First-principles data

We ran DFT-r2SCAN on Ge7Si (space group R3m) and found that its lowest optical phonon at the zone centre (negative if imaginary) is 55.75 cm⁻¹.
When the Zr-Nb compound Zr₆Nb (space group R-3) is calculated with DFT-PBEsol, the lowest optical phonon at the zone centre (negative if imaginary) is 53.42 cm⁻¹.
When Mg₂PbS₂Se₂Sn (space group Cm) (+2% [001] uniaxial strain, lateral dimensions fixed) is calculated with DFT-PBEsol, the lowest optical phonon at the zone centre (negative if imaginary) is 53.80 cm⁻¹.
When AgCuMgSnTe₄ (space group I-4) (+2% [001] uniaxial strain, lateral dimensions fixed) is calculated with DFT-r2SCAN, the lowest optical phonon at the zone centre (negative if imaginary) is 40.18 cm⁻¹.
When the potassium niobium oxide KNbO₃ (space group Amm2) (biaxially strained by -1.6% in the (010) plane) is calculated with DFT-PBEsol, the lowest optical phonon at the zone centre (negative if imaginary) is 155.1 cm⁻¹, the mean electronic relative permittivity is 5.545 and the long-wavelength refractive index (mean over directions) is 2.355. In experiments on unstrained KNbO3 (Amm2), the electronic permittivity is 4.69 and the refractive index is 2.3.
When the Hf-Zr-Rh-Cu compound HfZr₅Rh₄Cu₂ (space group I4mm) (biaxially strained by +4.5% in the (110) plane) is calculated with DFT-PBEsol, the lowest optical phonon at the zone centre (negative if imaginary) is 38.64 cm⁻¹.
When the scandium aluminum nitride Sc₂Al₃N₅ (space group Imm2) is calculated with MACE-MPA-0 (machine-learned potential), the lowest optical phonon at the zone centre (negative if imaginary) is 128.5 cm⁻¹.
When BIn₃N₃P (space group P3m1) (biaxially strained by -1% in the (11-20) plane) is calculated with DFT-r2SCAN, the lowest optical phonon at the zone centre (negative if imaginary) is 57.50 cm⁻¹.
We ran DFT-r2SCAN on the Mo-Ag compound MoAg₃ (space group Pmmm) and found that its lowest optical phonon at the zone centre (negative if imaginary) is 56.74 cm⁻¹.
We ran r2SCAN+D4 on BiF₄Fr₂H₂K (space group I4/mmm) and found that its lowest optical phonon at the zone centre (negative if imaginary) is -29.22 cm⁻¹, its mean electronic relative permittivity is 2.905, its long-wavelength refractive index (mean over directions) is 1.704 and its birefringence (extraordinary less ordinary index) is 0.186.
When the copper zinc antimonide Cu₃Zn₂Sb (space group P-3m1) is calculated with DFT-HSE06, the lowest optical phonon at the zone centre (negative if imaginary) is 52.30 cm⁻¹.
We ran DFT-PBEsol on the calcium magnesium oxide Ca₂MgO₃ (space group Immm) (1.5 GPa) and found that its lowest optical phonon at the zone centre (negative if imaginary) is 88.19 cm⁻¹, its mean electronic relative permittivity is 3.752 and its long-wavelength refractive index (mean over directions) is 1.937.
We ran DFT-PBEsol on the Lu-Mo compound LuMo₅ (space group P4/mmm) (same cell size and shape as LaMo₅) and found that its lowest optical phonon at the zone centre (negative if imaginary) is 60.64 cm⁻¹.
We ran DFT-r2SCAN on Cs3TeO4F (space group P-43m) (+3% biaxial strain in the (111) plane, other dimensions held) and found that its lowest optical phonon at the zone centre (negative if imaginary) is 35.44 cm⁻¹, its mean electronic relative permittivity is 2.372, its long-wavelength refractive index (mean over directions) is 1.540 and its birefringence (extraordinary less ordinary index) is 0.001.
We ran WC on KNa2P (space group Pmmn) (+1.5% biaxial strain in the (001) plane, other dimensions held) and found that its lowest optical phonon at the zone centre (negative if imaginary) is 29.89 cm⁻¹.
When Ca2VO4 (space group I4/mmm) is calculated with DFT-r2SCAN, the lowest optical phonon at the zone centre (negative if imaginary) is 136.8 cm⁻¹.
When the barium tungsten oxide BaWO₃ (space group Pm-3m) is calculated with DFT-PBEsol, the lowest optical phonon at the zone centre (negative if imaginary) is 122.8 cm⁻¹.
When the mercury zinc selenide Hg₃ZnSe₄ (space group R3m) (biaxially strained by +1% in the (11-20) plane) is calculated with MACE-MPA-0 (machine-learned potential), the lowest optical phonon at the zone centre (negative if imaginary) is 19.83 cm⁻¹.
We ran DFT-PBEsol on the Zr-Cu-Ga-Al compound Zr₂Cu₂GaAl (space group P-6m2) and found that its lowest optical phonon at the zone centre (negative if imaginary) is -110.2 cm⁻¹.
When GeSe (space group Cmcm) (on the lattice of GeTe) is calculated with r2SCAN+rVV10, the lowest optical phonon at the zone centre (negative if imaginary) is 28.72 cm⁻¹.
When Pd7In (space group Fm-3m) is calculated with DFT-PBEsol, the lowest optical phonon at the zone centre (negative if imaginary) is 97.76 cm⁻¹, the electron-phonon coupling constant λ is 0.243 and the electrons' mean free path at 300 K is 7.301 nm.
When the Ti-Co-Zn compound TiCoZn (space group Cmcm) is calculated with DFT-HSE06, the lowest optical phonon at the zone centre (negative if imaginary) is 106.8 cm⁻¹.
We ran DFT-PBEsol on the magnesium lead sulfide MgPb₄S₅ (space group Immm) and found that its lowest optical phonon at the zone centre (negative if imaginary) is -91.65 cm⁻¹.
We ran PET-MAD-S 1.6 (machine-learned potential) on P₃Se₂TeY₆ (space group C2/m) and found that its lowest optical phonon at the zone centre (negative if imaginary) is 82.01 cm⁻¹.
We ran DFT-PBEsol on ZrOTe (space group P4/nmm) and found that its lowest optical phonon at the zone centre (negative if imaginary) is 71.33 cm⁻¹, its mean lattice thermal conductivity at 300 K is 9.179 W/(m K), its lattice thermal conductivity across the c axis at 300 K is 13.11 W/(m K) and its mean lattice thermal conductivity at 300 K with a single isotope of each element is 9.387 W/(m K).
We ran PET-OMat-S (machine-learned potential) on the Eu-Ag-Ga compound EuAgGa₃ (space group I4mm) (remark: not the ground state) and found that its lowest optical phonon at the zone centre (negative if imaginary) is 54.12 cm⁻¹.
When Hg2Cd3S2Te3 (space group R3m) is calculated with Stillinger-Weber (force field), the lowest optical phonon at the zone centre (negative if imaginary) is 27.82 cm⁻¹.
We ran AM05 on the sodium lithium rhodium hydride Na₂LiRhH₆ (space group P-3m1) (biaxially strained by +0.8% in the (0001) plane) and found that its lowest optical phonon at the zone centre (negative if imaginary) is 127.7 cm⁻¹.
We ran PET-OMAD-S+D3(BJ) (machine-learned potential) on the potassium lithium antimonide KLi₂Sb (space group R-3m) and found that its lowest optical phonon at the zone centre (negative if imaginary) is 94.23 cm⁻¹.
When the cesium sodium tin chloride CsNaSn₂Cl₆ (space group R3) is calculated with DFT-r2SCAN, the lowest optical phonon at the zone centre (negative if imaginary) is 42.73 cm⁻¹, the mean electronic relative permittivity is 3.137, the long-wavelength refractive index (mean over directions) is 1.771 and the birefringence (extraordinary less ordinary index) is -0.027.
We ran PET-OMat-S (machine-learned potential) on Ge₂SSeSn₂Te₂ (space group R3m) and found that its lowest optical phonon at the zone centre (negative if imaginary) is 35.74 cm⁻¹.
We ran MACE-MPA-0 (machine-learned potential) on BC₄CuN₄ (space group P-43m) (-4.5% [001] uniaxial strain, lateral dimensions fixed) and found that its lowest optical phonon at the zone centre (negative if imaginary) is 71.01 cm⁻¹.